Simulation summary

## Nd3FeO6 [Cmc21]
r²SCAN+U results
Curie point with 4f moments omitted: 12 K
MFA critical temperature neglecting the 4f magnetic moments: 18 K
Curie–Weiss temperature excluding 4f moments: 18 K
magnon energy bandwidth: 3.3 meV
quadratic spin-wave dispersion coefficient: 7.3 meV Å²
exchange stiffness: 0.10 pJ/m